Mg₂AsH (#166) by HSE06 (remark: doubtful: the cell is unstable against strain in DFT) => elastic constant C11 85.80 GPa, elastic constant C12 62.85 GPa, elastic constant C13 55.86 GPa, elastic constant C33 66.47 GPa, elastic constant C44 69.72 GPa